* C10K4N20Ti5 (#12), u: 5.0, double counting: fixed, bands: r2scan, kelvin: 600: r²SCAN+DMFT at 600 K with U = 5 eV and a fixed double counting magnetic-ion contribution to the states at the poorer edge of the DMFT gap (0 if there is no gap or a wide band sets it) 0.00 %
* AlCuNi4 (#2): r2SCAN meta-GGA net spin moment 0.18 μB/atom
* Sn2Se3 (tin sesquiselenide) (#164): rev-vdW-DF2 formation enthalpy -0.39 eV atom⁻¹
* In4O9Sc2 (#165), magnesium replacing scandium (Mg_Sc): DD-RSH-CAM (remark: further charges may be stable) acceptor ionization energy (-/0) 1.73 eV, (-/0) acceptor level below the conduction band 3.33 eV